{"formula": "Tb3WO6(BO3)", "sg": "P63", "case": "Zr-on-Tb substitution", "xc": "r2SCAN with HSE06 band edges", "remark": "further charges may be stable", "unpaired electron count excluding 4f shells at charge +1": 0.00, "unpaired electron count excluding 4f shells at charge 0": 1}
{"formula": "Ca2TiO4", "sg": "Pnma", "case": "Sm-on-Ca substitution, Wyck. 4c, x/a = 0.22, y/b = 0.25, z/c = 0.49", "xc": "r2SCAN with HSE06 band edges", "remark": "further charges may be stable", "unpaired electron count excluding 4f shells at charge +1": 0.00, "unpaired electron count excluding 4f shells at charge 0": 1}
{"formula": "ZnSc2O4 spinel", "case": "Dy-on-Sc substitution", "xc": "r2SCAN with HSE06 band edges", "unpaired electron count excluding 4f shells at charge +1": 1, "unpaired electron count excluding 4f shells at charge 0": 0.00}
{"formula": "CsHoCdTe3", "sg": "Cmcm", "case": "Zr-on-Ho substitution", "xc": "r2SCAN+rVV10 with HSE06 band edges", "unpaired electron count excluding 4f shells at charge +1": 0.00, "unpaired electron count excluding 4f shells at charge 0": 1, "unpaired electron count excluding 4f shells at charge -1": 2}
{"formula": "CsErZnSe3", "sg": "Cmcm", "case": "Er vacancy", "xc": "r2SCAN+rVV10 with HSE06 band edges", "remark": "further charges may be stable", "unpaired electron count excluding 4f shells at charge +1": 0.00, "unpaired electron count excluding 4f shells at charge -1": 0.00, "unpaired electron count excluding 4f shells at charge -2": 1, "unpaired electron count excluding 4f shells at charge -3": 0.00}
{"formula": "Tb2Ti2O5S2", "sg": "I4/mmm", "case": "Mg-on-Tb substitution", "xc": "r2SCAN with HSE06 band edges", "remark": "further charges may be stable", "unpaired electron count excluding 4f shells at charge 0": 1, "unpaired electron count excluding 4f shells at charge -1": 0.00}
{"formula": "tantalum pentoxide (Ta2O5)", "sg": "Cm", "case": "Sm-on-Ta substitution, crystallographic site 2a located at 0.48, 0, 0.45", "xc": "r2SCAN with HSE06 band edges", "unpaired electron count excluding 4f shells at charge +2": 0.00, "unpaired electron count excluding 4f shells at charge -1": 1, "unpaired electron count excluding 4f shells at charge -2": 0.00}